formula; space group; theory; result
cesium indium fluoride Cs3InF6; Fm-3m; r2SCAN meta-GGA; volume of the unit cell (Z = 4) 921.1 Å³
Sr-Au-Al compound SrAu3Al2; P6/mmm; SevenNet-0 (machine-learned potential); volume of the unit cell (6 atoms) 127.5 Å³
lutetium mercury fluoride Lu2HgF8; Cm; r2SCAN meta-GGA; "volume of the unit cell 273.5 Å³; number of formula units Z 2; volume per atom 12.43 Å³"
Sr-Pd-Cd-Al compound SrPd2CdAl; I-4m2; DFT-LDA; "volume of the unit cell (10 atoms) 202.1 Å³; volume per atom 20.21 Å³"
BaMgB2O5; P21/c; r2SCAN meta-GGA; "volume of the unit cell 443.2 Å³; number of formula units Z 4; volume per atom 12.31 Å³"
strontium titanium ruthenium oxide Sr2TiRuO6; I4/mmm; r2SCAN meta-GGA; "volume of the unit cell 240.1 Å³; number of atoms in the cell 20; volume per atom 12.01 Å³"
lanthanum tantalum nitride La2TaN3; C2/c; r2SCAN meta-GGA; volume of the unit cell (Z = 8) 797.3 Å³
AlTa4Te4Se4; F-43m; r2SCAN+rVV10; "volume of the unit cell (52 atoms) 1299 Å³; volume per atom 24.99 Å³"
indium aluminum sulfide InAlS3; R3c; DFT (PBEsol); volume of the unit cell (hexagonal axes, 30 atoms) 577.4 Å³
TiTeO4; Cmmm; SevenNet-l3i5 (machine-learned potential); "volume of the unit cell 148.7 Å³; number of atoms in the cell 12"
yttrium indium gallium nitride Y2InGa2N5; I4mm; r2SCAN meta-GGA; "volume of the unit cell (20 atoms) 249.7 Å³; volume per atom 12.48 Å³"
Li-Ti-Ir compound LiTiIr2; I4/mmm; r2SCAN meta-GGA; volume of the unit cell (Z = 4) 215.4 Å³
Hf3N2O3; Cmcm; optB88-vdW; volume of the unit cell (32 atoms) 452.1 Å³
rutile PtO2; P42/mnm; DFT (PBEsol); "volume of the unit cell 65.25 Å³; number of atoms in the cell 6"
Pt-Cd compound Pt2Cd5; Ibam; r2SCAN meta-GGA; "volume of the unit cell 541.0 Å³; number of atoms in the cell 28"
lanthanum antimonide La5Sb3; P63/mcm; PET-OMAD-S (machine-learned potential); "volume of the unit cell 508.7 Å³; number of formula units Z 2"